ordered Ta0.5Nb0.5C [P4/mmm] | r²SCAN | hull distance: 23 meV per atom | cohesive energy of the solid: 8.07 eV atom⁻¹ | density of states at the Fermi energy: 0.33 per eV per atom | Sommerfeld parameter γ from the bare DOS at EF: 1.54 mJ/(mol K²) | theoretical density: 11.06 g/cc | spin-orbit-corrected formation energy per atom: -0.659 eV atom⁻¹
CoNi3Pd [P21/m] | r²SCAN | hull distance: 88 meV per atom | cohesive energy of the solid: 4.49 eV atom⁻¹ | density of states at the Fermi energy: 1.19 per eV per atom | Sommerfeld parameter γ from the bare DOS at EF: 14.05 mJ/(mol K²) | theoretical density: 9.77 g/cc
intermetallic MgInSn2 [P4/mmm] | r²SCAN | hull distance: 133 meV per atom | cohesive energy of the solid: 2.62 eV atom⁻¹ | density of states at the Fermi energy: 0.45 per eV per atom | Sommerfeld parameter γ from the bare DOS at EF: 4.28 mJ/(mol K²) | theoretical density: 6.23 g/cc | spin-orbit-corrected formation energy per atom: 0.037 eV atom⁻¹
intermetallic ScCoZn [Pnma] | r²SCAN | hull distance: 121 meV per atom | cohesive energy of the solid: 3.63 eV atom⁻¹ | density of states at the Fermi energy: 0.53 per eV per atom | Sommerfeld parameter γ from the bare DOS at EF: 3.78 mJ/(mol K²) | theoretical density: 6.07 g/cc
BaCa6Mg2 [C2/m] | r²SCAN | hull distance: 34 meV per atom | cohesive energy of the solid: 2.01 eV atom⁻¹ | density of states at the Fermi energy: 1.00 per eV per atom | Sommerfeld parameter γ from the bare DOS at EF: 21.24 mJ/(mol K²) | theoretical density: 1.94 g/cc
intermetallic MgAg6In5 [C2/m] | r²SCAN | hull distance: 80 meV per atom | cohesive energy of the solid: 2.59 eV atom⁻¹ | density of states at the Fermi energy: 0.35 per eV per atom | Sommerfeld parameter γ from the bare DOS at EF: 9.8 mJ/(mol K²) | theoretical density: 8.54 g/cc
intermetallic Y2PdGa6 [P-3m1] | r²SCAN | hull distance: 43 meV per atom | cohesive energy of the solid: 3.91 eV atom⁻¹ | density of states at the Fermi energy: 0.38 per eV per atom | Sommerfeld parameter γ from the bare DOS at EF: 8.01 mJ/(mol K²) | theoretical density: 7.03 g/cc
zirconium niobium gallium carbide ZrNb3Ga2C2 [P3m1] | r²SCAN | hull distance: 26 meV per atom | cohesive energy of the solid: 6.40 eV atom⁻¹ | density of states at the Fermi energy: 0.38 per eV per atom | Sommerfeld parameter γ from the bare DOS at EF: 7.12 mJ/(mol K²) | theoretical density: 7.38 g/cc
intermetallic Cu6Zn5Al [Cmmm] | r²SCAN | hull distance: 14 meV per atom | cohesive energy of the solid: 3.00 eV atom⁻¹ | density of states at the Fermi energy: 0.22 per eV per atom | Sommerfeld parameter γ from the bare DOS at EF: 6.1 mJ/(mol K²) | theoretical density: 8.14 g/cc
Ti4Ta2Zn3C3 [C2/c] | r²SCAN | hull distance: 75 meV per atom | cohesive energy of the solid: 5.74 eV atom⁻¹ | density of states at the Fermi energy: 0.42 per eV per atom | Sommerfeld parameter γ from the bare DOS at EF: 12.0 mJ/(mol K²) | theoretical density: 7.81 g/cc | spin-orbit-corrected formation energy per atom: -0.583 eV atom⁻¹
Y4RhAl3 [Pmm2] | r²SCAN | hull distance: 57 meV per atom | cohesive energy of the solid: 4.64 eV atom⁻¹ | density of states at the Fermi energy: 0.74 per eV per atom | Sommerfeld parameter γ from the bare DOS at EF: 14.00 mJ/(mol K²) | theoretical density: 4.66 g/cc
holmium boride HoB12 [Fm-3m] | r²SCAN | hull distance: 0.0 meV per atom | density of states at the Fermi energy: 0.07 per eV per atom | Sommerfeld parameter γ from the bare DOS at EF: 2.2 mJ/(mol K²) | theoretical density: 4.69 g/cc; vs measured: density = 4.67 g/cm³ (cubic, theoretical density)
Hf2TiNi3PdAs4 [Pm] | r²SCAN | hull distance: 33 meV per atom | cohesive energy of the solid: 5.04 eV atom⁻¹ | density of states at the Fermi energy: 0.17 per eV per atom | Sommerfeld parameter γ from the bare DOS at EF: 4.4 mJ/(mol K²) | theoretical density: 9.38 g/cc | spin-orbit-corrected formation energy per atom: -0.768 eV atom⁻¹
intermetallic Fe4Ir [I4/m] | r²SCAN | hull distance: 5 meV per atom | cohesive energy of the solid: 5.29 eV atom⁻¹ | density of states at the Fermi energy: 0.43 per eV per atom | Sommerfeld parameter γ from the bare DOS at EF: 5.10 mJ/(mol K²) | theoretical density: 11.09 g/cc | spin-orbit-corrected formation energy per atom: -0.135 eV atom⁻¹
Co6Ni8Pt [R-3] | r²SCAN | hull distance: 46 meV per atom | cohesive energy of the solid: 4.75 eV atom⁻¹ | density of states at the Fermi energy: 1.02 per eV per atom | Sommerfeld parameter γ from the bare DOS at EF: 36.0 mJ/(mol K²) | theoretical density: 10.25 g/cc | spin-orbit-corrected formation energy per atom: 0.002 eV atom⁻¹
yttrium platinum sulfide Y6Pt2S [P2_1/c] | r²SCAN | hull distance: 34 meV per atom | cohesive energy of the solid: 5.48 eV atom⁻¹ | density of states at the Fermi energy: 0.82 per eV per atom | Sommerfeld parameter γ from the bare DOS at EF: 17.46 mJ/(mol K²) | theoretical density: 6.68 g/cc | spin-orbit-corrected formation energy per atom: -1.136 eV atom⁻¹